Computed values

At the r2SCAN meta-GGA level, Fe$_5$Si (Cmmm, orthorhombic) shows a bandwidth of hyperbolic dispersion of 0.00 eV and a mean imaginary part of the interband dielectric function from 800 to 2500 nm of 36.
At the r2SCAN meta-GGA level, Y$_2$PtZn$_3$ (Pmm2, orthorhombic) shows a bandwidth of hyperbolic dispersion of 0.00 eV and a mean imaginary part of the interband dielectric function from 800 to 2500 nm of 48.
According to r2SCAN meta-GGA, Y$_3$Rh$_4$Ge$_4$ (Immm, orthorhombic) has a bandwidth of hyperbolic dispersion of 0.00 eV and a mean imaginary part of the interband dielectric function from 800 to 2500 nm of 40.
At the r2SCAN meta-GGA level, CaAgSn3 (Cmmm) shows a bandwidth of hyperbolic dispersion of 0.00 eV and a mean imaginary part of the interband dielectric function from 800 to 2500 nm of 37.
According to r2SCAN meta-GGA, Fe2Zn (I41/amd) has a bandwidth of hyperbolic dispersion of 0.00 eV and a mean imaginary part of the interband dielectric function from 800 to 2500 nm of 44.
At the r2SCAN meta-GGA level, Ba5LaPd4 (C2/m) shows a bandwidth of hyperbolic dispersion of 0.00 eV and a mean imaginary part of the interband dielectric function from 800 to 2500 nm of 22.
At the r2SCAN meta-GGA level, LaZrNi$_8$B$_2$ (P6/mmm, hexagonal) shows a bandwidth of hyperbolic dispersion of 0.00 eV and a mean imaginary part of the interband dielectric function from 800 to 2500 nm of 52.
At the r2SCAN meta-GGA level, Ca$_2$Ni$_4$GeSi$_3$ (P$\bar{4}$m2, tetragonal) shows a bandwidth of hyperbolic dispersion of 0.00 eV and a mean imaginary part of the interband dielectric function from 800 to 2500 nm of 40.
According to r2SCAN meta-GGA, TaNbB2 (Amm2) has a bandwidth of hyperbolic dispersion of 0.00 eV and a mean imaginary part of the interband dielectric function from 800 to 2500 nm of 34.
At the r2SCAN meta-GGA level, Ca$_2$Ni$_3$GaSi$_4$ (P$\bar{4}$m2, tetragonal) shows a bandwidth of hyperbolic dispersion of 0.00 eV and a mean imaginary part of the interband dielectric function from 800 to 2500 nm of 29.
At the r²SCAN+rVV10 level, Ca$_3$MgN$_2$ (C2/m, monoclinic) shows a bandwidth of hyperbolic dispersion of 0.93 eV and a mean imaginary part of the interband dielectric function from 800 to 2500 nm of 3.3.
At the r2SCAN meta-GGA level, Rh$_4$Sb (I4/m, tetragonal) shows a bandwidth of hyperbolic dispersion of 0.00 eV and a mean imaginary part of the interband dielectric function from 800 to 2500 nm of 73.
At the r2SCAN meta-GGA level, HfTa$_3$Ni$_2$ (Fmm2, orthorhombic) shows a bandwidth of hyperbolic dispersion of 0.00 eV and a mean imaginary part of the interband dielectric function from 800 to 2500 nm of 53.
According to r²SCAN+rVV10, Ba$_2$Rh$_3$ (P$\bar{3}$m1, trigonal) has a bandwidth of hyperbolic dispersion of 0.00 eV and a mean imaginary part of the interband dielectric function from 800 to 2500 nm of 33.
According to r2SCAN meta-GGA, La2RuZn2 (C2/m) has a bandwidth of hyperbolic dispersion of 0.00 eV and a mean imaginary part of the interband dielectric function from 800 to 2500 nm of 40.
According to r2SCAN meta-GGA, NiAgBi$_2$ (P$\bar{3}$m1, trigonal) has a bandwidth of hyperbolic dispersion of 0.00 eV and a mean imaginary part of the interband dielectric function from 800 to 2500 nm of 45.
According to r2SCAN meta-GGA, SrMgZnIn$_2$ (I$\bar{4}$m2, tetragonal) has a bandwidth of hyperbolic dispersion of 0.00 eV and a mean imaginary part of the interband dielectric function from 800 to 2500 nm of 16.
At the r2SCAN meta-GGA level, CaNi$_4$Si$_2$ (P4$_2$/mnm, tetragonal) shows a bandwidth of hyperbolic dispersion of 0.00 eV and a mean imaginary part of the interband dielectric function from 800 to 2500 nm of 37.
At the r2SCAN meta-GGA level, hexagonal Laves phase GdRu$_2$ shows a bandwidth of hyperbolic dispersion of 0.00 eV and a mean imaginary part of the interband dielectric function from 800 to 2500 nm of 54.
According to r²SCAN+rVV10, La$_8$Ge$_3$Te$_4$S (R$\bar{3}$m, rhombohedral) has a bandwidth of hyperbolic dispersion of 0.00 eV and a mean imaginary part of the interband dielectric function from 800 to 2500 nm of 4.9.
According to r²SCAN+rVV10, Y$_6$WTe$_2$ (P$\bar{6}$2m, hexagonal) has a bandwidth of hyperbolic dispersion of 0.00 eV and a mean imaginary part of the interband dielectric function from 800 to 2500 nm of 31.
According to r2SCAN meta-GGA, AgZnAl (Imm2) has a bandwidth of hyperbolic dispersion of 0.00 eV and a mean imaginary part of the interband dielectric function from 800 to 2500 nm of 49.
At the r²SCAN+rVV10 level, Bi$_4$InSe$_7$ (P$\bar{3}$m1, trigonal) shows a bandwidth of hyperbolic dispersion of 0.00 eV and a mean imaginary part of the interband dielectric function from 800 to 2500 nm of 9.1.
At the r2SCAN meta-GGA level, Sc3MgRh2 (P4/mmm) shows a bandwidth of hyperbolic dispersion of 0.00 eV and a mean imaginary part of the interband dielectric function from 800 to 2500 nm of 33.
At the r2SCAN meta-GGA level, Ca2CuAg (Amm2) shows a bandwidth of hyperbolic dispersion of 0.00 eV and a mean imaginary part of the interband dielectric function from 800 to 2500 nm of 26.
According to r2SCAN meta-GGA, SrMg$_9$Ga$_2$ (I4$_1$/amd, tetragonal) has a bandwidth of hyperbolic dispersion of 0.00 eV and a mean imaginary part of the interband dielectric function from 800 to 2500 nm of 66.
At the r2SCAN meta-GGA level, Rh2CuZn3 (P4/mmm) shows a bandwidth of hyperbolic dispersion of 0.00 eV and a mean imaginary part of the interband dielectric function from 800 to 2500 nm of 25.
At the r2SCAN meta-GGA level, MgZnIn (P6$_3$/mmc, hexagonal) shows a bandwidth of hyperbolic dispersion of 0.00 eV and a mean imaginary part of the interband dielectric function from 800 to 2500 nm of 91.
According to r²SCAN+rVV10, ScPSe3 (R-3) has a bandwidth of hyperbolic dispersion of 0.19 eV and a mean imaginary part of the interband dielectric function from 800 to 2500 nm of 14.
At the r2SCAN meta-GGA level, CaAu3Si2 (C2/m) shows a bandwidth of hyperbolic dispersion of 0.00 eV and a mean imaginary part of the interband dielectric function from 800 to 2500 nm of 37.
At the r2SCAN meta-GGA level, Fe$_2$Al (C2/m, monoclinic) shows a bandwidth of hyperbolic dispersion of 0.00 eV and a mean imaginary part of the interband dielectric function from 800 to 2500 nm of 34.
At the r2SCAN meta-GGA level, CaPd$_4$In$_2$Al (R$\bar{3}$m, rhombohedral) shows a bandwidth of hyperbolic dispersion of 0.00 eV and a mean imaginary part of the interband dielectric function from 800 to 2500 nm of 21.